Computed values

According to HISS, fluorite-type CoSi2 has a density of states within about 0.2 eV of the Fermi level of 0.241 states/eV per atom and a mean Fermi velocity of 10.45 10⁵ m/s.

According to r2SCAN meta-GGA, the orthorhombic BaLaNO(100) surface (space group Pca21) (3.7 Å thick film) has a surface electron affinity of 1.04 eV.

According to r2SCAN+U, SrNi2F8 (space group C2) has an elastic constant (C44) of 46.4 GPa, an elastic constant (C55) of 40.0 GPa, an elastic constant (C66) of 18.2 GPa, an elastic constant (C15) of 7.3 GPa, an elastic constant (C25) of -0.2 GPa and an elastic constant (C35) of -4.2 GPa.

At the r2SCAN+rVV10 level, monoclinic Br2I4Na3Sc (space group C2) shows a quadrupole coupling size (Br) of 71.8 MHz and a highest NQR line (Br) of 38.0 MHz.

According to r2SCAN meta-GGA, tetragonal Sc5Zn4Zr (space group P4/mmm) has a states at the Fermi level of 0.86 per eV per atom.

At the HSE06 hybrid DFT level, monoclinic GeLi2Te4U (space group P2/m) shows a calculated least direct gap of 1.06 eV.

According to r2SCAN and PBEsol+U, cubic CoCr4GaS8 (space group F-43m) (remark: signs depend on the cell's orientation) has a piezoelectric stress coefficient (e14) of -0.20 C/m².

At the r2SCAN meta-GGA level, hexagonal HfInS2 (space group P63/mmc) shows a spin polarisation of the current, negative for the minority spin of -25 %, a lowest plasma frequency of any direction of 2.98 eV, a highest plasma frequency of any direction of 3.16 eV, a resistivity times mean free path of 29.7 10⁻¹⁶ Ω m², a resistivity times mean free path, along the best axis of 29.2 10⁻¹⁶ Ω m² and a resistivity times mean free path, along the worst axis of 30.8 10⁻¹⁶ Ω m².

At the r2SCAN meta-GGA level, hexagonal Ga3NiSc3Sn2 (space group P-62m) shows an interband ε2 (3 eV) of 24 and an interband ε2 (5 eV) of 8.9.

According to r2SCAN+rVV10, CsPb3Br7 (space group C2/m) has a bulk modulus of 24 GPa.

According to r2SCAN meta-GGA, hexagonal Cu2InMg (space group P63/mmc) has a colour CIELAB (L*) of 87, a colour CIELAB (a*) of -6, a colour CIELAB (b*) of 12 and a colour CIELAB (C*) of 13.

At the r2SCAN+rVV10 level, monoclinic Sc4SeTe4 (space group C2/m) shows a shear modulus of 37.6 GPa, a Young's modulus of 91.6 GPa, a Poisson ratio of 0.22, a density of 5.46 g/cm³, a hydrostatic bulk modulus of 54.3 GPa and a universal anisotropy index of 0.36.

At the r2SCAN+rVV10 level, LaYScTe3 (space group P21/m) shows a sizes of spin moments (with spin-orbit coupling, Y) of 0.18 μB, a sizes of spin moments (with spin-orbit coupling, Sc) of 0.60 μB and a net spin moment (with spin-orbit coupling) of 1.44 μB per formula unit.

According to SevenNet-l3i5 (machine-learned potential), monoclinic Ga4InN4Sb (space group Cm) has a lowest optical phonon at the zone centre (negative if imaginary) of 58.38 cm⁻¹.

At the r2SCAN meta-GGA level, AlGe2P (space group R3m) shows a formation energy of -0.28 eV per atom.

According to r2SCAN meta-GGA, trigonal AlO6OsSr (space group P312) has an electrons per atom (filled shells, Al 3p) of 0.6, a band centre from the valence band top (filled shells, Al 3p) of -5.28 eV, an electrons per atom (filled shells, Os 5d) of 4.8, a band centre from the valence band top (filled shells, Os 5d) of -6.31 eV, an electrons per atom (filled shells, O 2p) of 4.9 and a band centre from the valence band top (filled shells, O 2p) of -3.73 eV.